Simulation summary

tetragonal LuNbO₈Si₂ (I-4m2)
functional: DFT (PBEsol)
C33: 474.7 GPa
C44: 95.83 GPa
Poisson's ratio νH in the Hill approximation: 0.298
longitudinal sound velocity vl (polycrystalline): 7.745 km/s
transverse sound velocity vt of the polycrystalline aggregate: 4.153 km/s
ΘD (elastic): 624.3 K

rhombohedral LaPSSr (R3m)
functional: TM
orientationally averaged effective hole mass (harmonic average): 0.679 m0

Ba3TiMo2O9 (C2)
functional: r2SCAN+U
mean Bader basin volume V_Bader of Ba: 20.8 Å3
mean Bader basin volume V_Bader of Ti: 7.0 Å3
mean Bader basin volume V_Bader of Mo: 10.3 Å3
mean Bader basin volume V_Bader of O: 12.2 Å3

tetragonal Cl₂CsF₄Ta (P4₂/mcm)
functional: DFT (r2SCAN)
electric field gradient (EFG) Vzz at cesium nuclei: -6.11 ×10²¹ V/m²
EFG asymmetry (Cs): 0.00
Cs quadrupolar coupling magnitude: 0.507 MHz
Cs NQR frequency ν_NQR (highest line): 0.109 MHz
electric field gradient (EFG) Vzz at tantalum nuclei: 37.7 ×10²¹ V/m²
EFG asymmetry (Ta): 0.05

orthorhombic AsAuS (Pca2₁)
functional: vdW-DF3-opt2
ΔHf: -0.09 eV per atom

weberite-type La₃NbO₇ (Pnma)
functional: DFT (r2SCAN)
2p orbital population per O atom (occupied states): 4.8
DOS-weighted average of E − E_VBM over occupied O 2p states: -1.66 eV

orthorhombic Mo₅W₃ (Cmmm)
functional: DFT (r2SCAN)
5d orbital population per W atom (occupied states): 4.8
occupied W 5d band center relative to the Fermi level: -3.07 eV
4d orbital population per Mo atom (occupied states): 5.2
occupied Mo 4d band center relative to the Fermi level: -3.01 eV

W4CoP (P4/mcc)
functional: PET-OMat-S (machine-learned potential)
mean atomic volume: 14.2 Å3/atom

InF₃(01-12) covered by ZnO(11-20)
functional: r2SCAN+rVV10
W_sep: 1.79 J/m^2
shortest interfacial contact distance: 2.04 Å
potential step due to the interface dipole: -0.835 eV

rhombohedral DyNaS₂ (R-3m), at 300 K
functional: DFT (r2SCAN)
third-order anharmonic force in classically sampled thermal configurations as a percent of the harmonic force: 20
percent of heat-carrying phonon scattering due to four-phonon processes: 10
percentage contribution of tunneling to thermal conductivity: 2

tetragonal BeCdTe₂ (I-42d)
functional: AMSET without the carriers' screening of phonons (r2SCAN's bands fitted to HSE06's, with spin-orbit coupling)
relative contribution of polar optical phonons to hole scattering in the pure crystal at 600 K: 95 %
ratio of the maximum p-type power factor along the best axis to the worst-axis power factor at the same carrier concentration (AMSET, 600 K): 1.1
peak thermoelectric power factor (PF) for holes along the most favorable axis calculated with AMSET at 600 K: 13.1 μW/(cm K²)
hole conductivity σp from AMSET (10¹⁹ holes/cm³, 600 K): 39 S/cm
AMSET carrier mobility at a p-type doping level of 10¹⁹ cm⁻³ and T = 600 K: 24 cm2/V·s

monoclinic TaTe₆Ti₂ (C2/m)
functional: r2SCAN+rVV10
Im ε_inter at ħω = 0.5 eV: 27
Im ε_inter at ħω = 0.75 eV: 23
Im ε_inter at ħω = 1 eV: 20
Im ε_inter at ħω = 1.25 eV: 15
Im ε_inter at ħω = 1.5 eV: 10
Im ε_inter at ħω = 2 eV: 6.3

KNbSe2 (P63/mmc), (0001) surface
functional: r2SCAN+rVV10
surface ionisation energy: 2.04 eV

monoclinic Ba₄I₄Te (C2/m)
functional: r2SCAN+rVV10
Im ε_inter at ħω = 0.5 eV: 8.1
Im ε_inter at ħω = 0.75 eV: 8.5
Im ε_inter at ħω = 1 eV: 7.5
Im ε_inter at ħω = 1.25 eV: 2.3
Im ε_inter at ħω = 1.5 eV: 1.2
Im ε_inter at ħω = 2 eV: 0.55

CeAu2Si2 (I4/mmm)
functional: DFT (r2SCAN)
net magnetic moment μ: 0.00 Bohr magnetons per atom

cubic HgKSbSr (F-43m)
functional: r2SCAN+rVV10
energy above hull (E_hull): 11 meV per atom
cohesive energy Ec: 2.37 eV per atom
mass per unit volume: 5.76 g/cm^3
spin-orbit-corrected formation energy per atom: -0.763 eV per atom